DFT results

compound	space group	case	functional	result
Rh4SbSi3	#6	-	r²SCAN	calculated energy band gap 0.00 eV
Pt2PdSn	P4/mmm	-	r²SCAN	interband contribution to ε2 at 0.5 eV 13; interband contribution to ε2 at 0.75 eV 19; interband contribution to ε2 at 1 eV 26; interband contribution to ε2 at 1.25 eV 34; interband contribution to ε2 at 1.5 eV 45; interband contribution to ε2 at 2 eV 40
Al2Ga3InN6	#21	ε_biax = -2% in the (001) plane	evGW0@PBEsol	calculated minimum direct band gap 3.061 eV
Ba3Bi2(PO4)4	C2/c	-	r²SCAN	electric field gradient Vzz at Bi -37.6 ×10²¹ V/m²; Bi quadrupolar asymmetry parameter ηQ 0.59; Bi quadrupolar coupling magnitude 384 MHz; max. NQR freq. (Bi) 62.2 MHz
ClCuO2Sr2	#166	at T = 300 K	r²SCAN	a-axis lattice thermal conductivity of a single 100 nm grain 3.8 W/(m K); κL ∥ b (within one 100 nm grain) 3.8 W/(m K); intragrain lattice thermal conductivity along c for a grain size of 100 nm 2.9 W/(m K)
CuInS2(101) with a ZnSe(110) overlayer, lattice match 2	-	-	r2SCAN+rVV10	interfacial work of separation 0.357 J/m^2; shortest distance across the interface 2.34 Å; interface dipole Δ -0.0251 eV
CrO	#66	at T = 600 K	r2SCAN+U	cubic-to-harmonic force ratio in percent at classical thermal displacements 24; 4ph percentage of the scattering rate of heat-carrying modes 24; percentage of lattice thermal conductivity from wave-like tunnelling 1
AsAu3Sr2	#69	-	r²SCAN	mean Bader basin volume V_Bader of Sr 18.8 Å3; mean Bader basin volume V_Bader of Au 28.7 Å3; mean Bader basin volume V_Bader of As 27.4 Å3